Simulation summary

Compound	Space group	Theory	Remark	κ_e (Wiedemann–Franz, 300 K) [W m-1 K-1]	Pugh ratio (K/G)	Longitudinal wave speed c_L [km s⁻¹]	Transverse sound velocity [km s⁻¹]	Debye-averaged speed of sound [km s⁻¹]	θ_D [K]	κ_L,min [W m-1 K-1]
Nb3B3C	Cmcm, No. 63	r2SCAN	metallic, and in good metals electrons carry most of the heat	25	1.42	8.72	5.26	5.81	791	2.2